Simulation summary

compound & symmetry & functional & result \\
\hline
2H-WTe$_2$ & - & r²SCAN+rVV10 & cell volume V 154.4 Å³; number of atoms in the cell 6; volume per atom 25.74 Å³ \\
Hf3Zr3NiSb2 & P-62m & GGA-PBEsol & unit-cell volume 183.3 Å³; number of atoms in the cell 9; volume per atom 20.36 Å³ \\